We ran HSE12s on intermetallic TaRhNiAu (I-4m2) and found that its unit cell volume (Z = 2) is 115.2 Å³.